With r2SCAN+rVV10, we obtain for P4mm PbTiO3(100) on F-43m GaAs(110) a work of separation of 0.655 J/m², a shortest distance across of 1.95 Å and an interface dipole of -0.270 eV.